| crystal | space group | method | result |
|---|---|---|---|
| pentlandite-type Co₈PdS₈ | - | r2SCAN | mean Bader charge (Co) 0.54 e; mean Bader charge (Pd) 0.42 e; mean Bader charge (S) -0.59 e |
| Na₃Ag₃As₂ | R3̄m | HSE06 | volume 24 Å³/atom |
| BaAgAsS₃ | P2₁/c | HSE06 | calculated band gap 2.8 eV |
| NbZnAl | Imma | r2SCAN | elastic constant (C44) 110 GPa; elastic constant (C55) 118 GPa; elastic constant (C66) 124 GPa |